Compound & Symmetry & System & Method & Modulus of rigidity [GPa] & Young's modulus [GPa] & expt. \\
\hline
cubic AuGd3N & Pm-3m & - & r2SCAN & 50 & 128 & - \\
rhombohedral Bi4Pd3Nd3 & R3 & - & r2SCAN & 34 & 89 & - \\
Tm3Sc4S8 & P4/mmm & - & PBE & 53 & 131 & - \\
rhombohedral Ta2AgNaO6 & R-3 & - & r2SCAN & 23.3 & 65 & - \\
hexagonal AlBO3 & P6_322 & - & r2SCAN & 142.7 & 351 & - \\
ZnNi2F6 & P-31m & - & r²SCAN+rVV10 & 44 & 118 & - \\
tetragonal Mn2RbHTe2 & P4/mmm & - & r²SCAN+rVV10 & 23 & 55 & - \\
cubic PdLi2Ge & F-43m & - & r2SCAN & 37 & 97 & - \\
tetragonal CeNBr & P4/nmm & - & r2SCAN & 25 & 60 & - \\
C14 Laves phase Tc2Sc & P6_3/mmc & - & r2SCAN & 33 & 93 & - \\
Zn(NO3)2 & R-3 & - & r²SCAN+rVV10 & 16 & 42 & - \\
orthorhombic NiZn2O4 & Imma & - & PBE & 57 & 152 & - \\
trigonal PbTl2F6 & P-3m1 & - & r²SCAN+rVV10 & 14 & 38 & - \\
Zn2SiO4 & I-42d & - & PBE & 46 & 124 & - \\
hexagonal Mg2BaF6 & P6_3/mcm & - & r2SCAN & 27 & 71 & - \\
tetragonal SnPbRb2Po4 & I-42m & - & r²SCAN+rVV10 & 7.7 & 20.2 & - \\
Ti2BeGe2 & P4/mbm & - & r2SCAN & 48 & 129 & - \\
trigonal Cu2Hf3P4 & P-3m1 & - & r2SCAN & 77 & 197 & - \\
tetragonal Ni4YSi2 & P4_2/mnm & nonmagnetic calculation & r2SCAN & 75 & 195 & - \\
LiNiZnSi & F-43m & - & r2SCAN & 57 & 147 & - \\
cubic Pt3Gd & Pm-3m & - & r2SCAN & 71.2 & 189 & - \\
AlF3 & Fd-3m & - & r2SCAN & 62.2 & 149 & - \\
rhombohedral UN & R-3m & - & r2SCAN & 92 & 237 & UN (Fm-3m): shear modulus = 97 GPa, Young's modulus = 265 GPa \\
tetragonal Ni2MgSc2 & P4/mbm & nonmagnetic calculation & r2SCAN & 25 & 70 & - \\